MgAgCl$_3$ in No. 162, (10-10) slab, film thickness 17.0 Å / N12 / surface ionization energy: 7.3 eV
Y$_3$Sc$_2$InN$_6$ in No. 65, (010) slab, film thickness 21.3 Å / DFT (PBEsol) / surface ionization energy: 3.5 eV
HgCdTe2 in Cm, (010) surface, ending in HgCdTe2 over HgCdTe2, from the bulk band edges / hybrid DFT (HSE06) / surface ionization energy: 5.5 eV
Ag$_2$Al$_2$Te$_3$S in No. 5, (11-1) slab, outermost layer S, subsurface AgAlTe, from the bulk band edges / r2SCAN+rVV10 / surface ionization energy: 5.7 eV
CaFe2O4-type strontium scandate, (100) slab / DFT (r2SCAN) / surface ionization energy: 3.5 eV
BaAu$_2$SiS$_4$ in No. 23, (010) slab / DFT (r2SCAN) / surface ionization energy: 5.9 eV
Cu3VS4 in P-43m, (100) surface / DFT (r2SCAN) / surface ionization energy: 4.5 eV
Zn$_2$GeSiAs$_4$ in No. 82, (001) slab, outermost layer a half layer of ZnGe, subsurface 2 As, from the bulk band edges / hybrid DFT (HSE06) / surface ionization energy: 4.6 eV
LuCu$_2$O$_4$ in No. 15, (111) slab, outermost layer O, subsurface O and LuO, from the bulk band edges / DFT (r2SCAN) / surface ionization energy: 5.5 eV
ZrF4 in P21/c, (010) surface, ending in 2 F over ZrF, from the bulk band edges / DFT (r2SCAN) / surface ionization energy: 11.2 eV
CsScS$_2$ in No. 160, (11-20) slab, film thickness 5.7 Å / DFT-LDA / surface ionization energy: 4.1 eV
Ag2MgZrO4 in P2/m, (11-1) surface / DFT (r2SCAN) / surface ionization energy: 5.4 eV